Zr₂PtS₂Se₄ (No. 156) | r²SCAN+rVV10 | ΔEf: -1.24 eV atom⁻¹
C₆H₉BF₃NO (No. 14) | vdW-DF-C09 | ΔEf: -0.76 eV atom⁻¹
monoclinic Pt₃Si(11-1)/trigonal hafnium disulfide (0001) stack | r²SCAN+rVV10 with HSE06 band edges (remark: this method failed a lab check: a barrier's change between two metals on one substrate) | electron injection barrier: 0.25 eV | hole injection barrier: 1.59 eV
ScMnGe (No. 189) | r2SCAN | G-modulus: 66.7 GPa | tensile modulus: 161 GPa | Poisson's ratio ν: 0.21 | D_calc: 5.53 g cm⁻³ | modulus of hydrostatic compression: 92.2 GPa | universal anisotropic index: 0.24